First-principles data

At the DFT-r2SCAN level, Tb<sub>2</sub>GeB<sub>2</sub>O<sub>8</sub> in #60 shows a mean on site force constant (Tb) of 227 N/m, a mean on site force constant (Ge) of 617 N/m, a mean on site force constant (B) of 485 N/m and a mean on site force constant (O) of 315 N/m.
At the DFT-r2SCAN level, BaY<sub>2</sub>PtO<sub>5</sub> in #127 shows a mean on site force constant (Ba) of 92 N/m, a mean on site force constant (Y) of 210 N/m, a mean on site force constant (Pt) of 446 N/m and a mean on site force constant (O) of 175 N/m.
According to r²SCAN+rVV10, Fe(H<sub>2</sub>PO<sub>2</sub>)<sub>3</sub> in #148 has a mean on site force constant (Fe) of 246 N/m, a mean on site force constant (H) of 155 N/m, a mean on site force constant (P) of 876 N/m and a mean on site force constant (O) of 335 N/m.
At the r²SCAN+rVV10 level, Cu2MoS4 in P-42m shows a mean on site force constant (Cu) of 107 N/m, a mean on site force constant (Mo) of 482 N/m and a mean on site force constant (S) of 167 N/m.
At the DFT-r2SCAN level, TaW<sub>3</sub> in #10 shows a mean on site force constant (Ta) of 316 N/m and a mean on site force constant (W) of 294 N/m.
According to r²SCAN+U, ErCoO<sub>3</sub> perovskite has a mean on site force constant (Er) of 254 N/m, a mean on site force constant (Co) of 439 N/m and a mean on site force constant (O) of 235 N/m.
According to DFT-r2SCAN, YAg<sub>3</sub>S<sub>3</sub> in #148 has a mean on site force constant (Ag) of 42 N/m, a mean on site force constant (Y) of 110 N/m and a mean on site force constant (S) of 99 N/m.
According to DFT-r2SCAN, defect pyrochlore PbTcO<sub>3</sub> has a mean on site force constant (Pb) of 54 N/m, a mean on site force constant (Tc) of 458 N/m and a mean on site force constant (O) of 173 N/m.
At the r²SCAN+U level, YCrO<sub>4</sub> in #88 shows a mean on site force constant (Y) of 189 N/m, a mean on site force constant (Cr) of 660 N/m and a mean on site force constant (O) of 228 N/m.
At the DFT-r2SCAN level, La3Sc5O12 in Ia-3d shows a mean on site force constant (La) of 186 N/m, a mean on site force constant (Sc) of 307 N/m and a mean on site force constant (O) of 165 N/m.
According to DFT-r2SCAN, Hf<sub>4</sub>CN<sub>3</sub> in #166 has a mean on site force constant (Hf) of 239 N/m, a mean on site force constant (C) of 267 N/m and a mean on site force constant (N) of 194 N/m.
At the r²SCAN+rVV10 level, ordered Mg<sub>0.5</sub>Cd<sub>0.5</sub>Te in #122 shows a mean on site force constant (Mg) of 81 N/m, a mean on site force constant (Cd) of 76 N/m and a mean on site force constant (Te) of 100 N/m.
At the DFT-r2SCAN level, BaZn2(AsO4)2 in R-3 shows a mean on site force constant (Ba) of 58 N/m, a mean on site force constant (Zn) of 145 N/m, a mean on site force constant (As) of 772 N/m and a mean on site force constant (O) of 246 N/m.
According to r²SCAN+rVV10, Tb7CoI12 in R-3 has a mean on site force constant (Tb) of 113 N/m, a mean on site force constant (Co) of 208 N/m and a mean on site force constant (I) of 53 N/m.
According to DFT-r2SCAN, orthorhombic Dy<sub>2</sub>TiO<sub>5</sub> has a mean on site force constant (Dy) of 224 N/m, a mean on site force constant (Ti) of 495 N/m and a mean on site force constant (O) of 205 N/m.
At the r²SCAN+rVV10 level, Sr<sub>3</sub>Te<sub>2</sub>Se in #164 shows a mean on site force constant (Sr) of 68 N/m, a mean on site force constant (Te) of 72 N/m and a mean on site force constant (Se) of 63 N/m.
According to DFT-r2SCAN, GaNb<sub>3</sub>(PO<sub>4</sub>)<sub>6</sub> in #146 has a mean on site force constant (Ga) of 274 N/m, a mean on site force constant (Nb) of 574 N/m, a mean on site force constant (P) of 999 N/m and a mean on site force constant (O) of 365 N/m.
According to DFT-r2SCAN, Ho<sub>2</sub>Sn<sub>2</sub>O<sub>7</sub> in #227 has a mean on site force constant (Ho) of 181 N/m, a mean on site force constant (Sn) of 463 N/m and a mean on site force constant (O) of 214 N/m.
According to r²SCAN+rVV10, RbNbOBr<sub>4</sub> in #5 has a mean on site force constant (Rb) of 33 N/m, a mean on site force constant (Nb) of 376 N/m, a mean on site force constant (O) of 243 N/m and a mean on site force constant (Br) of 73 N/m.
According to r²SCAN+rVV10, (H<sub>3</sub>O)BF<sub>4</sub> in #2 has a mean on site force constant (H) of 239 N/m, a mean on site force constant (B) of 596 N/m, a mean on site force constant (O) of 759 N/m and a mean on site force constant (F) of 226 N/m.
According to DFT-r2SCAN, Rh2O3(II)-type Ga<sub>2</sub>O<sub>3</sub> has a mean on site force constant (Ga) of 268 N/m and a mean on site force constant (O) of 243 N/m.
At the DFT-r2SCAN level, Ba2CaO3 in P-3m1 shows a mean on site force constant (Ba) of 99 N/m, a mean on site force constant (Ca) of 91 N/m and a mean on site force constant (O) of 69 N/m.
At the r²SCAN+rVV10 level, Ca4Te2SeS in P2/m shows a mean on site force constant (Ca) of 74 N/m, a mean on site force constant (Te) of 88 N/m, a mean on site force constant (Se) of 81 N/m and a mean on site force constant (S) of 69 N/m.
At the DFT-r2SCAN level, ordered Cd<sub>0.5</sub>Zn<sub>0.5</sub>O in #156 shows a mean on site force constant (Cd) of 171 N/m, a mean on site force constant (Zn) of 144 N/m and a mean on site force constant (O) of 174 N/m.
According to DFT-r2SCAN, Sr<sub>4</sub>PdTi<sub>3</sub>O<sub>12</sub> in #2 has a mean on site force constant (Sr) of 103 N/m, a mean on site force constant (Pd) of 583 N/m, a mean on site force constant (Ti) of 306 N/m and a mean on site force constant (O) of 182 N/m.
According to r²SCAN+rVV10, RaFe<sub>2</sub>Se<sub>4</sub> in #87 has a mean on site force constant (Ra) of 32 N/m, a mean on site force constant (Fe) of 184 N/m and a mean on site force constant (Se) of 112 N/m.
According to r²SCAN+U, MnSc2SnO6 in R3 has a mean on site force constant (Mn) of 133 N/m, a mean on site force constant (Sc) of 247 N/m, a mean on site force constant (Sn) of 413 N/m and a mean on site force constant (O) of 190 N/m.
At the DFT-r2SCAN level, La<sub>2</sub>Si<sub>3</sub>O<sub>9</sub> in #176 shows a mean on site force constant (La) of 188 N/m, a mean on site force constant (Si) of 742 N/m and a mean on site force constant (O) of 307 N/m.
According to r²SCAN+rVV10, BaLaTe<sub>4</sub> in #12 has a mean on site force constant (Ba) of 58 N/m, a mean on site force constant (La) of 93 N/m and a mean on site force constant (Te) of 64 N/m.
At the r²SCAN+U level, orthorhombic SmVO<sub>3</sub> shows a mean on site force constant (Sm) of 207 N/m, a mean on site force constant (V) of 326 N/m and a mean on site force constant (O) of 185 N/m.
According to DFT-r2SCAN, LaIr<sub>2</sub>As<sub>2</sub> in #129 has a mean on site force constant (La) of 107 N/m, a mean on site force constant (Ir) of 166 N/m and a mean on site force constant (As) of 181 N/m.
At the r²SCAN+rVV10 level, RbAs in #19 shows a mean on site force constant (Rb) of 30 N/m and a mean on site force constant (As) of 92 N/m.